DFT results

According to r2SCAN+SOC, holes in the valence band of Bi<sub>6</sub>Sr<sub>4</sub>O<sub>19</sub> in I23 (remark: The undoped crystal's own electrons and holes change the coefficient by 10 μV/K or more up to 10¹⁹ per cm³ at 600 K and up to 10²⁰ at 900 K, and the second set's often at heavier doping and lower temperature too. Those values, of which some even have their sign reversed, hang on the gap, and on giving electrons and holes the same relaxation time. r2SCAN usually makes a gap too narrow. HSE06 gives these bands a gap of 1.57 eV; The holes are so heavy that they may hop rather than move in bands, which the calculation assumes) has a S at carrier concentration 1e+18 cm⁻³ and T = 300 K of 815 μV K⁻¹, a S at carrier concentration 1e+19 cm⁻³ and T = 300 K of 616 μV K⁻¹, a S at carrier concentration 1e+20 cm⁻³ and T = 300 K of 417 μV K⁻¹ and a S at carrier concentration 1e+21 cm⁻³ and T = 300 K of 213 μV K⁻¹.
According to r2SCAN+SOC, electrons in the conduction band of C₆H₈AgN₃O₂ in No. 4 has a S at carrier concentration 1e+18 cm⁻³ and T = 300 K of -658 μV K⁻¹, a S at carrier concentration 1e+19 cm⁻³ and T = 300 K of -459 μV K⁻¹, a S at carrier concentration 1e+20 cm⁻³ and T = 300 K of -262 μV K⁻¹ and a S at carrier concentration 1e+21 cm⁻³ and T = 300 K of -78 μV K⁻¹.
According to r2SCAN+SOC, holes in KLiTe in P4/nmm has a S at carrier concentration 1e+18 cm⁻³ and T = 300 K of 540 μV K⁻¹, a S at carrier concentration 1e+19 cm⁻³ and T = 300 K of 342 μV K⁻¹, a S at carrier concentration 1e+20 cm⁻³ and T = 300 K of 150 μV K⁻¹ and a S at carrier concentration 1e+21 cm⁻³ and T = 300 K of 53 μV K⁻¹.
According to r2SCAN+SOC, electrons in Hg2ZnTe3 in Cc (remark: The undoped crystal's own electrons and holes change the coefficient by 10 μV/K or more up to 10¹⁸ per cm³ at 600 K and up to 10¹⁹ at 900 K, and the second set's often at heavier doping and lower temperature too. Those values hang on the gap, and on giving electrons and holes the same relaxation time. r2SCAN usually makes a gap too narrow. HSE06 gives these bands a gap of 0.38 eV) has a S at carrier concentration 1e+18 cm⁻³ and T = 300 K of -65 μV K⁻¹ and a S at carrier concentration 1e+19 cm⁻³ and T = 300 K of -39 μV K⁻¹.
According to r2SCAN+SOC, holes in the valence band of TbRbS<sub>2</sub> in R-3m has a S at carrier concentration 1e+18 cm⁻³ and T = 300 K of 506 μV K⁻¹, a S at carrier concentration 1e+19 cm⁻³ and T = 300 K of 314 μV K⁻¹, a S at carrier concentration 1e+20 cm⁻³ and T = 300 K of 158 μV K⁻¹ and a S at carrier concentration 1e+21 cm⁻³ and T = 300 K of 48 μV K⁻¹.
At the HSE06+SOC level, holes in SbTe in P-3m1 shows a S at carrier concentration 1e+18 cm⁻³ and T = 300 K of 82 μV K⁻¹, a S at carrier concentration 1e+19 cm⁻³ and T = 300 K of 89 μV K⁻¹ and a S at carrier concentration 1e+20 cm⁻³ and T = 300 K of 55 μV K⁻¹.
At the HSE06+SOC level, holes in the valence band of SnCaBa<sub>2</sub>S<sub>4</sub> in P2/m shows a S at carrier concentration 1e+18 cm⁻³ and T = 300 K of 494 μV K⁻¹, a S at carrier concentration 1e+19 cm⁻³ and T = 300 K of 304 μV K⁻¹, a S at carrier concentration 1e+20 cm⁻³ and T = 300 K of 163 μV K⁻¹ and a S at carrier concentration 1e+21 cm⁻³ and T = 300 K of 82 μV K⁻¹.
According to r2SCAN+SOC, holes in the valence band of Os<sub>3</sub>MgB<sub>4</sub> in Cmcm (remark: The undoped crystal's own electrons and holes change the coefficient by 10 μV/K or more up to 10²¹ per cm³ at 300 K, up to 10²¹ at 600 K and up to 10²¹ at 900 K, and the second set's often at heavier doping and lower temperature too. Those values, of which some even have their sign reversed, hang on the overlap, and on giving electrons and holes the same relaxation time. r2SCAN can close a real gap. HSE06 gives these bands no gap) has a S at carrier concentration 1e+18 cm⁻³ and T = 300 K of 1 μV K⁻¹ and a S at carrier concentration 1e+19 cm⁻³ and T = 300 K of 1 μV K⁻¹.
At the HSE06+SOC level, holes in In3AlAs4 in P-43m shows a S at carrier concentration 1e+18 cm⁻³ and T = 300 K of 479 μV K⁻¹, a S at carrier concentration 1e+19 cm⁻³ and T = 300 K of 285 μV K⁻¹, a S at carrier concentration 1e+20 cm⁻³ and T = 300 K of 120 μV K⁻¹ and a S at carrier concentration 1e+21 cm⁻³ and T = 300 K of 42 μV K⁻¹.
At the HSE06+SOC level, electrons in SrTi2O5 in C2 shows a S at carrier concentration 1e+18 cm⁻³ and T = 300 K of -504 μV K⁻¹, a S at carrier concentration 1e+19 cm⁻³ and T = 300 K of -308 μV K⁻¹, a S at carrier concentration 1e+20 cm⁻³ and T = 300 K of -132 μV K⁻¹ and a S at carrier concentration 1e+21 cm⁻³ and T = 300 K of -35 μV K⁻¹.
At the r2SCAN+SOC level, electrons in Ba3In2P4 in C2/c shows a S at carrier concentration 1e+18 cm⁻³ and T = 300 K of -574 μV K⁻¹, a S at carrier concentration 1e+19 cm⁻³ and T = 300 K of -379 μV K⁻¹, a S at carrier concentration 1e+20 cm⁻³ and T = 300 K of -205 μV K⁻¹ and a S at carrier concentration 1e+21 cm⁻³ and T = 300 K of -74 μV K⁻¹.
According to r2SCAN+SOC, holes in K2Pb(SO4)2 in R-3m has a S at carrier concentration 1e+18 cm⁻³ and T = 300 K of 730 μV K⁻¹, a S at carrier concentration 1e+19 cm⁻³ and T = 300 K of 532 μV K⁻¹, a S at carrier concentration 1e+20 cm⁻³ and T = 300 K of 333 μV K⁻¹ and a S at carrier concentration 1e+21 cm⁻³ and T = 300 K of 137 μV K⁻¹.
According to HSE06+SOC, mobile electrons in W<sub>2</sub>UNa<sub>2</sub>O<sub>10</sub> in P-1 (remark: The electrons are so heavy that they may hop rather than move in bands, which the calculation assumes) has a S at carrier concentration 1e+18 cm⁻³ and T = 300 K of -777 μV K⁻¹, a S at carrier concentration 1e+19 cm⁻³ and T = 300 K of -578 μV K⁻¹, a S at carrier concentration 1e+20 cm⁻³ and T = 300 K of -379 μV K⁻¹ and a S at carrier concentration 1e+21 cm⁻³ and T = 300 K of -175 μV K⁻¹.
At the HSE06 level, holes in SmSF in P4/nmm shows a S at carrier concentration 1e+18 cm⁻³ and T = 300 K of 572 μV K⁻¹, a S at carrier concentration 1e+19 cm⁻³ and T = 300 K of 375 μV K⁻¹, a S at carrier concentration 1e+20 cm⁻³ and T = 300 K of 186 μV K⁻¹ and a S at carrier concentration 1e+21 cm⁻³ and T = 300 K of 39 μV K⁻¹.
At the r2SCAN+SOC level, holes in the valence band of HgAg<sub>2</sub>GeTe<sub>2</sub>S<sub>2</sub> in Fmm2 (remark: The undoped crystal's own electrons and holes change the coefficient by 10 μV/K or more up to 10¹⁹ per cm³ at 300 K, up to 10²⁰ at 600 K and up to 10²⁰ at 900 K, and the second set's often at heavier doping and lower temperature too. Those values, of which some even have their sign reversed, hang on the overlap, and on giving electrons and holes the same relaxation time. r2SCAN can close a real gap. HSE06 gives these bands a gap of 0.43 eV) shows a S at carrier concentration 1e+18 cm⁻³ and T = 300 K of -13 μV K⁻¹, a S at carrier concentration 1e+19 cm⁻³ and T = 300 K of 131 μV K⁻¹, a S at carrier concentration 1e+20 cm⁻³ and T = 300 K of 162 μV K⁻¹ and a S at carrier concentration 1e+21 cm⁻³ and T = 300 K of 57 μV K⁻¹.
At the HSE06 level, mobile electrons in CsK<sub>2</sub>HoP<sub>2</sub>O<sub>8</sub> in P-3m1 shows a S at carrier concentration 1e+18 cm⁻³ and T = 300 K of -393 μV K⁻¹, a S at carrier concentration 1e+19 cm⁻³ and T = 300 K of -203 μV K⁻¹ and a S at carrier concentration 1e+20 cm⁻³ and T = 300 K of -62 μV K⁻¹.
According to r2SCAN+SOC, electrons in 4H-ZnSe in P63mc has a S at carrier concentration 1e+18 cm⁻³ and T = 300 K of -234 μV K⁻¹, a S at carrier concentration 1e+19 cm⁻³ and T = 300 K of -82 μV K⁻¹ and a S at carrier concentration 1e+20 cm⁻³ and T = 300 K of -22 μV K⁻¹.
At the r2SCAN+SOC level, holes in C12H24CaCl2N6O7 in C2 shows a S at carrier concentration 1e+18 cm⁻³ and T = 300 K of 727 μV K⁻¹, a S at carrier concentration 1e+19 cm⁻³ and T = 300 K of 528 μV K⁻¹, a S at carrier concentration 1e+20 cm⁻³ and T = 300 K of 329 μV K⁻¹ and a S at carrier concentration 1e+21 cm⁻³ and T = 300 K of 118 μV K⁻¹.
At the r2SCAN+SOC level, mobile electrons in lithium yttrium double tungstate in P2/c (remark: The electrons are so heavy that they may hop rather than move in bands, which the calculation assumes) shows a S at carrier concentration 1e+18 cm⁻³ and T = 300 K of -723 μV K⁻¹, a S at carrier concentration 1e+19 cm⁻³ and T = 300 K of -525 μV K⁻¹, a S at carrier concentration 1e+20 cm⁻³ and T = 300 K of -329 μV K⁻¹ and a S at carrier concentration 1e+21 cm⁻³ and T = 300 K of -148 μV K⁻¹.
According to r2SCAN+SOC, mobile electrons in red copper oxide in Cmcm (remark: The undoped crystal's own electrons and holes change the coefficient by 10 μV/K or more up to 10¹⁸ per cm³ at 600 K and up to 10¹⁹ at 900 K, and the second set's often at heavier doping and lower temperature too. Those values hang on the gap, and on giving electrons and holes the same relaxation time. r2SCAN usually makes a gap too narrow. HSE06 gives these bands a gap of 1.89 eV) has a S at carrier concentration 1e+18 cm⁻³ and T = 300 K of -554 μV K⁻¹, a S at carrier concentration 1e+19 cm⁻³ and T = 300 K of -356 μV K⁻¹, a S at carrier concentration 1e+20 cm⁻³ and T = 300 K of -165 μV K⁻¹ and a S at carrier concentration 1e+21 cm⁻³ and T = 300 K of -36 μV K⁻¹.
At the HSE06+SOC level, holes in the valence band of GaScSr<sub>2</sub>O<sub>5</sub> in Ima2 shows a S at carrier concentration 1e+18 cm⁻³ and T = 300 K of 612 μV K⁻¹, a S at carrier concentration 1e+19 cm⁻³ and T = 300 K of 415 μV K⁻¹, a S at carrier concentration 1e+20 cm⁻³ and T = 300 K of 224 μV K⁻¹ and a S at carrier concentration 1e+21 cm⁻³ and T = 300 K of 74 μV K⁻¹.